## cubic ZrBaO₃ (Pm3̄m)
PBEsol results
volume of the conventional unit cell (5 atoms): 73.16 Å³
volume per atom: 14.63 Å³

## Rb₃MgP₃H₄O₄ (P1̄)
r2SCAN results
volume of the conventional unit cell: 641.7 Å³
number of atoms in the cell: 30

## Zn₄SSeTe₂ (Amm2)
Stillinger-Weber (force field) results
volume of the conventional unit cell: 398.7 Å³
number of formula units Z: 2

## ScGa2BN4 (Pm)
PBE results
volume of the conventional unit cell (Z = 1): 87.18 Å³

## L10 PtNi (P4/mmm)
PBEsol results
volume of the conventional unit cell: 25.64 Å³
number of formula units Z: 1

## Nb₄ThBaSi₄C₂ (P4/mmm)
r2SCAN results
volume of the conventional unit cell (Z = 1): 217.7 Å³

## In3Ga5P4As4 (Cm)
PBEsol results
volume of the conventional unit cell (32 atoms): 744.2 Å³

## C20H12CuN2O4 (C2/c)
r²SCAN+rVV10 results
volume of the conventional unit cell (156 atoms): 1716 Å³

## CuKPO₄ (P2₁)
r2SCAN results
volume of the conventional unit cell (28 atoms): 394.2 Å³
volume per atom: 14.08 Å³

## barium zinc silicide (BaZnSi₃) (I4mm)
LDA results
volume of the conventional unit cell: 195.0 Å³
number of formula units Z: 2
volume per atom: 19.50 Å³

## LiEuSb (P63/mmc)
r²SCAN+rVV10 results
volume of the conventional unit cell (6 atoms): 155.3 Å³

## Zn₂CdSe₂Te (P3m1)
r2SCAN results
volume of the conventional unit cell (Z = 1): 159.8 Å³
volume per atom: 26.64 Å³